Calculated properties

Crystal; Space group; Theory; Tuned amount of Fock exchange in the short range [%]; Spread of the WF selected for tuning [Å²]
Pb2Pa2O7; P1; an optimally tuned hybrid (PBE-based); 19.5; 4.40